Compound	Symmetry	Functional	Remark	Net moment [μB per formula unit]
trigonal Si₂Te₃ (silicon sesquitelluride)	P3̄1m	r²SCAN+rVV10	-	0.00
LuFe6Sn6	P6/mmm	DFT-PBE	-	0.00
monoclinic Cr₂NiSe₄	C2/m	DFT-r2SCAN	-	0.00
tetragonal Cl₂Cs₂I₂Mg	I4/mmm	r²SCAN+rVV10	-	0.00
TiAu	Cmcm	DFT-r2SCAN	-	0.00
orthorhombic CrFO	Cmcm	r²SCAN+rVV10	-	3.0
monoclinic CrGe₆NbTa₄	P2/m	HISS	another spin order may be lower	3.00
hexagonal CdCl₉Cu₇KO₈Se₂	P6₃/mmc	r²SCAN+U	-	0.00
wolframite InTaO4	P2/c	DFT-HSE06	-	0.00
tetragonal AsCd₂K₂Pb	P4mm	DFT-r2SCAN	the magnetic order is undecided	0.00
trigonal Ga₂Li₂NiZn	P3̄m1	DFT-r2SCAN	-	0.00
ZrNiAl-type AlGdPd	-	DFT-r2SCAN	-	7.37
monoclinic In₃Ti₆Zn	P2₁/m	DFT-r2SCAN	-	0.00
TiCuNiAl	P4mm	DFT-PBE	another spin order may be lower	0.52
tetragonal C₂SiTa₆	I4/mcm	DFT-r2SCAN	-	0.00
orthorhombic Na₂PdSe₂	Cmc2₁	DFT-r2SCAN	-	0.00
tetragonal BrISeZn₂	P4₂mc	HSE06+D3	-	0.00
LaMnRuSi2	I-4m2	WC	-	2.54
Na2NiRhF8	Cmmm	r²SCAN+U	-	0.00
orthorhombic Be₂Co₃V	Cmcm	DFT-r2SCAN	-	0.00
tetragonal Cl₆Cs₂MnNa	I4/mmm	r²SCAN+U	-	4.0
tetragonal Ge₂Mo₂Sr	I4/mmm	DFT-r2SCAN	-	0.00
MgMnNi4Au2N2	I4/mmm	DFT-HSE06	not the ground state	5.55
Ag15Cd4O20	R3	DFT-r2SCAN	-	0.00